{"formula": "cubic copper tin tungsten selenide (Cu₆SnWSe₈)", "sg": "F4̄3m", "xc": "DFT-r2SCAN", "net magnetic moment per formula unit [μB]": 0.00}
{"formula": "NiSnSe", "sg": "P213", "xc": "DFT-r2SCAN", "net magnetic moment per formula unit [μB]": 0.00}
{"formula": "Zr4V3Fe3W2", "sg": "R-3m", "xc": "BEEF-vdW", "remark": "another spin order may be lower", "net magnetic moment per formula unit [μB]": 3.90}
{"formula": "triclinic CsFO₃W", "sg": "P1", "xc": "DFT-r2SCAN", "net magnetic moment per formula unit [μB]": 0.00}
{"formula": "orthorhombic scandium digermanide", "sg": "Cmcm", "xc": "DFT-r2SCAN", "net magnetic moment per formula unit [μB]": 0.00}
{"formula": "cubic francium sodium chromium chloride (Fr₂NaCrCl₆)", "sg": "Fm3̄m", "xc": "r²SCAN+U+rVV10", "net magnetic moment per formula unit [μB]": 0.00}
{"formula": "cubic potassium chromium vanadium fluoride (K₂CrVF₆)", "sg": "Fm3̄m", "xc": "DFT-r2SCAN", "net magnetic moment per formula unit [μB]": 1.0}
{"formula": "rhombohedral cesium silver cadmium sulfide (CsAgCd₃S₄)", "sg": "R3m", "xc": "DFT-r2SCAN", "net magnetic moment per formula unit [μB]": 0.00}
{"formula": "monoclinic rubidium potassium uranium selenide (Rb₂KUSe₄)", "sg": "P2/m", "xc": "r²SCAN+rVV10", "net magnetic moment per formula unit [μB]": 0.00}
{"formula": "orthorhombic cesium lanthanum magnesium telluride (CsLaMgTe₃)", "sg": "Cmcm", "xc": "r²SCAN+rVV10", "net magnetic moment per formula unit [μB]": 0.00}
{"formula": "hexagonal Ti₅ZnGa₃ intermetallic", "sg": "P6₃/mcm", "xc": "DFT-r2SCAN", "net magnetic moment per formula unit [μB]": 0.00}
{"formula": "orthorhombic potassium nickel oxide (KNiO₂)", "sg": "P2₁2₁2₁", "xc": "r²SCAN+U", "net magnetic moment per formula unit [μB]": 0.00}
{"formula": "hexagonal sodium beryllium phosphide (NaBeP)", "sg": "P6₃/mmc", "xc": "r²SCAN+rVV10", "net magnetic moment per formula unit [μB]": 0.00}
{"formula": "triclinic lithium zinc iodide (LiZnI₅)", "sg": "P1", "xc": "DFT-r2SCAN", "net magnetic moment per formula unit [μB]": 0.00}
{"formula": "orthorhombic sodium palladium arsenide (Na₃Pd₄As₄)", "sg": "Pmmm", "xc": "DFT-r2SCAN", "net magnetic moment per formula unit [μB]": 0.00}
{"formula": "cubic chromium monogermanide", "sg": "P2₁3", "xc": "rev-vdW-DF2", "remark": "other calculations of this phase find no net moment", "net magnetic moment per formula unit [μB]": 0.94}